Li<sub>8</sub>STe<sub>3</sub> (space group Pm-3m) was studied in r²SCAN+D3(BJ) (remark: doubtful: it includes the strain energy of another functional's geometry), where its Li<sub>2</sub>S–Li<sub>2</sub>Te mixing energy (Fm-3m endmembers as reference) equals 29.33 meV atom⁻¹.